Computed values

At the r2SCAN level, the (10-10) trigonal TlScMo2O8 surface in P-3m1 (outermost layer O (out of MoO2), subsurface MoO (out of MoO2) and 2 O) shows an occupied surface-state level above the bulk VBM of 0.78 eV and an azimuthally averaged tensile surface stress of 0.3 N/m.
According to r2SCAN+rVV10, the (100) orthorhombic Sr3As4 surface in Fdd2 (outermost layer 2 As, subsurface 3 Sr) has an occupied surface-state level above the bulk VBM of 0.43 eV and an azimuthally averaged tensile surface stress of -0.9 N/m.
At the r2SCAN level, the (100) double perovskite Sr2MgWO6 surface in I4/m (outermost layer O, subsurface O) shows an occupied surface-state level above the bulk VBM of 0.52 eV and an azimuthally averaged tensile surface stress of 0.3 N/m.
According to r2SCAN, the (011) orthorhombic BaSrTa2O7 surface in Immm (outermost layer half a plane of Sr, subsurface 2 O) has an occupied surface-state level above the bulk VBM of 0.75 eV, a depth of empty surface states below the conduction band minimum of 0.13 eV and an azimuthally averaged tensile surface stress of 0.3 N/m.
According to r2SCAN, the (11-20) rhombohedral LuCuO2 surface in R-3m (outermost layer LuCuO2, subsurface LuCuO2) has an occupied surface-state level above the bulk VBM of 0.28 eV, a depth of empty surface states below the conduction band minimum of 0.24 eV and an azimuthally averaged tensile surface stress of -0.1 N/m.
According to r2SCAN, the (100) orthorhombic AlVMoO7 surface in Pnma (outermost layer O, subsurface MoO2) has an occupied surface-state level above the bulk VBM of 0.53 eV and an azimuthally averaged tensile surface stress of 0.2 N/m.
According to r2SCAN+U, the (100) orthorhombic BaMnF4 surface in Cmc21 (outermost layer half a plane of BaMnF4, subsurface BaMnF4) has an occupied surface-state level above the bulk VBM of 0.20 eV, a depth of empty surface states below the conduction band minimum of 0.28 eV and an azimuthally averaged tensile surface stress of 0.5 N/m.
According to r2SCAN, the (100) tetragonal ordered Ba0.875Sr0.125TiO3 surface in I4mm (outermost layer half a plane of Ti8O16, subsurface Ba7SrO8) has an occupied surface-state level above the bulk VBM of 0.13 eV, a depth of empty surface states below the conduction band minimum of 0.17 eV and an azimuthally averaged tensile surface stress of 2.0 N/m.
At the r2SCAN level, the (01-12) rhombohedral HoOF surface (outermost layer OF, subsurface Ho) (remark: 4f levels left out) shows an occupied surface-state level above the bulk VBM of 0.30 eV and an azimuthally averaged tensile surface stress of 2.6 N/m.
At the r2SCAN level, the (001) surface of Ba4Sn3O10 in Cmce (ending in half a plane of O over O) shows an occupied surface-state level above the bulk VBM of 0.15 eV, a depth of empty surface states below the conduction band minimum of 0.42 eV and an azimuthally averaged tensile surface stress of -0.4 N/m.
At the r2SCAN level, the (111) surface of PbGe(PO4)2 in C2/c (ending in 2 O over Pb) shows an occupied surface-state level above the bulk VBM of 1.06 eV, a depth of empty surface states below the conduction band minimum of 0.19 eV and an azimuthally averaged tensile surface stress of 0.4 N/m.
At the r2SCAN level, the (31-42) rhombohedral Sr3In(BO3)3 surface in R-3 (outermost layer SrO (out of Sr3B3O5), subsurface O, O, Sr2B3O4 (out of Sr3B3O5) and 2 O) shows an occupied surface-state level above the bulk VBM of 1.09 eV, a depth of empty surface states below the conduction band minimum of 0.98 eV and an azimuthally averaged tensile surface stress of 0.1 N/m.